TM run on ZnPt2Rh (space group I-4m2, no. 119) finished: unit cell volume = 114.2 Å³, number of formula units Z = 2, volume per atom = 14.28 Å³
PBE run on Sn2Au (space group Fm-3m, no. 225) finished: cell volume (Z = 4) = 317.1 Å³
r²SCAN run on Ce2HTe2F (space group P-6m2) finished: volume of the conventional unit cell = 138.1 Å³, number of formula units Z = 1
r2SCAN+U run on Ni7Na13O20 (space group P1, no. 1) finished: volume of the conventional unit cell = 405.2 Å³, number of formula units Z = 1, volume per atom = 10.13 Å³
PET-OMAD-S (machine-learned potential) run on Ge3Si7 (space group Imm2, no. 44) finished: cell volume = 414.3 Å³, number of formula units Z = 2
PET-MAD-S 1.6+D3(BJ) (machine-learned potential) run on W4S6TeSe (space group Pm, no. 6) finished: unit cell volume = 228.8 Å³, number of formula units Z = 1
PET-OMAD-S (machine-learned potential) run on PbGe2Si2 (space group R3m) finished: cell volume V (hexagonal axes, 30 atoms) = 740.5 Å³, volume per atom = 24.68 Å³
PBE run on FeNi (space group C2/m, no. 12) finished: cell volume V (8 atoms) = 91.36 Å³